- CaGa2O4 (space group P2_1/c, no. 14), magnesium-on-gallium substitution, Wyckoff 4e, fractional coordinates (0.24, 0.06, 0.37), defect formation energy minimized over allowed chemical potentials: r2SCAN with HSE06 band edges defect formation energy of the +2 charge state for EF at the valence band edge 1.07 eV, defect formation energy of the +1 charge state for EF at the valence band edge 1.90 eV, defect formation energy of the 0 charge state for EF at the valence band edge 2.83 eV, defect formation energy of the -1 charge state for EF at the valence band edge 3.95 eV
- CaOsBr6 (space group C2/m): r2SCAN+rVV10 hole effective mass at 5° from the c axis 1.3 m₀, hole effective mass along the b axis 6.4 m₀, hole effective mass at 5° from the normal to the bc plane 8.9 m₀